Computed values

PBEsol+U predicts that Gd2MgIrO6 [P21/c] has a highest polar longitudinal frequency of 651 cm-1. r²SCAN gives O$_6$PdSrW [P312, #149] a highest polar longitudinal frequency of 698 cm-1. r²SCAN predicts that hexagonal perovskite Ba$_5$O$_{15}$Ta$_4$ has a highest polar longitudinal frequency of 867 cm-1. r²SCAN predicts that CuInZrSe2S [Cmcm] has a highest polar longitudinal frequency of 297 cm-1. r2SCAN and r2SCAN+rVV10 gives Al$_3$InTe$_4$ [P6$_3$mc, #186] a highest polar longitudinal frequency of 433 cm-1. r²SCAN predicts that FO$_{10}$Si$_3$Y$_3$ [P2$_1$/c, #14] has a highest polar longitudinal frequency of 1078 cm-1. r²SCAN gives chalcopyrite beryllium silicon nitride [I$\bar{4}$2d, #122] a highest polar longitudinal frequency of 1101 cm-1. r2SCAN+U predicts that Sr4CoTaO8 [Cmmm] has a highest polar longitudinal frequency of 761 cm-1. r2SCAN and r2SCAN+rVV10 predicts that Ba2SiSe5 [Cm] has a highest polar longitudinal frequency of 476 cm-1. r²SCAN predicts that Li2SO4·H2O [P21] has a highest polar longitudinal frequency of 3662 cm-1. r²SCAN gives Ag$_2$O$_6$TeTi [R3, #146] a highest polar longitudinal frequency of 688 cm-1. r2SCAN and HSE06 predicts that CuF$_6$Sn [P$\bar{1}$, #2] has a highest polar longitudinal frequency of 656 cm-1.